According to LAK, Fe2Si8As3P5 (space group No. 1) (P1 chemical order, 42% hetero-pairs) (remark: doubtful: it includes the strain energy of another functional's geometry) has an energy per atom referenced to the P1-ordered phase with 58% unlike pairs of -0.436 meV per atom.